Calculated properties

[PET-MAD-S 1.6 (machine-learned potential)] LuYOsAg [F-43m]: cell volume = 331.0 Å³, number of formula units Z = 4
[r²SCAN] tetragonal Ba3Fe4Pd2As6 [No. 139]: cell volume = 658.2 Å³, number of atoms in the cell = 30
[r²SCAN] orthorhombic SrSi2 [No. 65]: volume of the conventional unit cell (Z = 2) = 138.4 Å³, volume per atom = 23.06 Å³
[r²SCAN] MgB2Se2S2 [Cm]: unit cell volume = 267.1 Å³, number of atoms in the cell = 14